DFT results

r²SCAN run on monoclinic PrEr3S6 (P21/m) finished: modulus of rigidity (G) = 38.5 GPa, Young's modulus E = 99.5 GPa, Poisson's coefficient ν = 0.29, ρ = 5.95 g cm⁻³, bulk modulus (K) = 79.1 GPa, universal anisotropy factor A_U = 0.22
r²SCAN run on hexagonal Zr4InC2S (P-6m2) finished: modulus of rigidity (G) = 103 GPa, Young's modulus E = 249 GPa, Poisson's coefficient ν = 0.21, ρ = 6.55 g cm⁻³, bulk modulus (K) = 144 GPa, universal anisotropy factor A_U = 0.01